Simulation summary

Within hybrid DFT (HSE06), a (131)-oriented surface of calcium palladium platinum oxide CaPdPt₂O₆ (Cmmm) (terminated by O over CaPtO₂, from the bulk band edges) is found to have a surface ionization energy of 6.36 eV.
Within r²SCAN+rVV10, a (0001)-oriented surface of tungsten molybdenum selenide WMoSe₄ (P3̄m1) (terminated by Se over Mo, Se, Se and W, from the bulk band edges) is found to have a surface ionization energy of 5.11 eV.
Within DFT (r2SCAN), a (010)-oriented surface of zirconium molybdenum nitride ZrMo₂N₄ (Cc) is found to have a surface ionization energy of 4.88 eV.
the silicon ditelluride(001) surface (I4̄2d) (terminated by 2 Te over Si, from the bulk band edges) was studied in r²SCAN+rVV10, where its surface ionization energy equals 5.43 eV.